When NiV2O6 (P-1) is calculated with Boltzmann equation in r2SCAN+U (remark: without scattering by spins), the κL,max/κL,min at 300 K from the r²SCAN+U phonon BTE is 1.47, the lattice thermal conductivity along the least conductive direction at 300 K (BTE, r2SCAN+U) is 4.65 W/m·K and the average lattice thermal conductivity at 300 K (r2SCAN+U) is 5.80 W/m·K.

When Mg15NiO16 (P4/mmm) is calculated with Boltzmann equation in r2SCAN+U (remark: without scattering by spins), the κL,max/κL,min at 300 K from the r²SCAN+U phonon BTE is 1.09, the lattice thermal conductivity along the least conductive direction at 300 K (BTE, r2SCAN+U) is 36.39 W/m·K and the average lattice thermal conductivity at 300 K (r2SCAN+U) is 37.5 W/m·K.

When Cu3ZnV4O14 (P1) is calculated with Boltzmann equation in r2SCAN+U (remark: without scattering by spins), the κL,max/κL,min at 300 K from the r²SCAN+U phonon BTE is 1.91, the lattice thermal conductivity along the least conductive direction at 300 K (BTE, r2SCAN+U) is 0.98 W/m·K and the average lattice thermal conductivity at 300 K (r2SCAN+U) is 1.56 W/m·K.

When triclinic BiNiO3 is calculated with Boltzmann equation in r2SCAN+U (remark: without scattering by spins), the κL,max/κL,min at 300 K from the r²SCAN+U phonon BTE is 1.47, the lattice thermal conductivity along the least conductive direction at 300 K (BTE, r2SCAN+U) is 2.62 W/m·K and the average lattice thermal conductivity at 300 K (r2SCAN+U) is 3.18 W/m·K.

We ran Boltzmann equation in r2SCAN+U on Ca2NiWO6 (P21/c) (remark: without scattering by spins) and found that its κL,max/κL,min at 300 K from the r²SCAN+U phonon BTE is 1.20, its lattice thermal conductivity along the least conductive direction at 300 K (BTE, r2SCAN+U) is 4.68 W/m·K, its directionally averaged κL at 300 K (BTE, r2SCAN+U) is 5.11 W/m·K and its r2SCAN+U direction-averaged lattice thermal conductivity κL for 20 nm grains at 300 K is 2.5 W/m·K.